Simulation summary

According to DFT (r2SCAN), Ca1 Cu2 Zr1 in P4/mmm has a unit-cell volume of 78.28 Å³, a number of atoms in the cell of 4 and a volume per atom of 19.57 Å³. At the DFT (r2SCAN) level, Cu2 Mg1 Rh1 in I-4m2 shows a unit-cell volume of 106.3 Å³ and a number of atoms in the cell of 8. At the MS2 level, Al1 N2 Sc1 in Pmmn shows a unit-cell volume of 79.28 Å³, a number of atoms in the cell of 8 and a volume per atom of 9.909 Å³. According to DFT (r2SCAN), N1 Te1 Th1 in P4/nmm has a unit-cell volume (Z = 2) of 136.2 Å³. According to rMS-RPBEl, Cu1 P1 Sr1 in P-6m2 has a unit-cell volume (3 atoms) of 63.98 Å³. According to HISS, Al3 Ni3 Ru2 Si2 in Amm2 has a unit-cell volume (Z = 2) of 235.3 Å³ and a volume per atom of 11.77 Å³. According to PET-OMat-S (machine-learned potential), Cu4 Ge2 S1 Se4 Te1 in Cm has a unit-cell volume of 1080 Å³ and a number of formula units Z of 4. According to PET-OMat-S (machine-learned potential), C3 Mo2 Zr2 in R-3m has a unit-cell volume (hexagonal axes, Z = 3) of 274.7 Å³.